Computed values

At the PBE level, β-quartz GeO2 (P6222) shows a unit cell volume of 151.4 Å³ and a number of formula units Z of 3.